Mg2FeTaO6 [R3] was studied in r2SCAN+U, where its nearest neighbours (Ta–O) equals 1.92 Å, its nearest neighbours (Fe–O) equals 1.95 Å and its nearest neighbours (Mg–O) equals 2.03 Å. Within r2SCAN+rVV10, BaAg2S2 [I4_1/amd] is found to have a nearest neighbours (Ag–S) of 2.37 Å and a nearest neighbours (Ba–S) of 3.11 Å. CaRuRhC2 [I-4m2] was studied in r2SCAN, where its nearest neighbours (Rh–C) equals 2.07 Å, its nearest neighbours (Ru–C) equals 2.07 Å and its nearest neighbours (Ca–C) equals 3.10 Å. rock-salt lead(II) telluride [Fm-3m] was studied in r2SCAN+rVV10, where its nearest neighbours (Pb–Te) equals 3.25 Å. Within r2SCAN, BaCu(TeO3)2 [C2/c] is found to have a nearest neighbours (Te–O) of 1.84 Å, a nearest neighbours (Cu–O) of 1.92 Å and a nearest neighbours (Ba–O) of 2.74 Å. Within r2SCAN+rVV10, Rb2NpBr4Cl2 [C2/m] is found to have a nearest neighbours (Np–Cl) of 2.57 Å, a nearest neighbours (Np–Br) of 2.77 Å and a nearest neighbours (Rb–Cl) of 3.33 Å. Au2HfBr6 [C2/c] was studied in r2SCAN+rVV10, where its nearest neighbours (Au–Br) equals 2.44 Å and its nearest neighbours (Hf–Br) equals 2.47 Å. YPdAs [P63/mmc] was studied in r2SCAN, where its nearest neighbours (Pd–As) equals 2.48 Å and its nearest neighbours (Y–Pd) equals 3.11 Å.